Computed values

Task: estimate the r2SCAN+D4 result for TeI [P$\bar{3}$m1, No. 164].
Answer: volume of the conventional unit cell 157.2 Å³, number of formula units Z 2 and volume per atom 39.31 Å³

Task: estimate the r2SCANh result for BaGa$_2$O$_4$ [P$\bar{3}$1m, No. 162].
Answer: volume of the conventional unit cell (Z = 2) 215.9 Å³

Q: What does DFT-r2SCAN give for InAsP2Se6 [P21]?
A: The conventional cell volume (20 atoms) is 551.8 Å³.

Q: What does r2SCANh give for B2 ScAg [Pm$\bar{3}$m, No. 221]?
A: The conventional cell volume (Z = 1) is 39.84 Å³.